Computed values

Formula; Symmetry; Theory; ε_2 at 3 eV excluding the intraband (Drude) term; ε_2 at 5 eV excluding the intraband (Drude) term
rhombohedral LaIn₃Te₄; R-3m; r²SCAN+rVV10; 23; 6.8